Simulation summary

* triclinic Ba$_{12}$MoSn$_4$P$_{11}$ in No. 1: r²SCAN+rVV10 cell volume V 882.0 Å³, number of atoms in the cell 28
* RuCo2 in Fm-3m: GGA-PBE cell volume V (Z = 4) 169.8 Å³
* orthorhombic YIr$_2$Al$_5$ in No. 71: r²SCAN cell volume V 282.6 Å³, number of atoms in the cell 16
* GaBF4 in I-42m: r²SCAN+rVV10 cell volume V 178.0 Å³, number of atoms in the cell 12
* AgPt2Zn in I-4m2: rev-vdW-DF2 cell volume V 123.6 Å³, number of atoms in the cell 8
* orthorhombic mercuric oxide in No. 44: PBE+D4 cell volume V 70.84 Å³, number of atoms in the cell 4
* monoclinic TbCuS$_2$ in No. 14: r²SCAN+rVV10 cell volume V (16 atoms) 294.1 Å³
* trigonal Hf$_4$CrC$_3$P$_2$ in No. 164: r²SCAN cell volume V (Z = 1) 138.9 Å³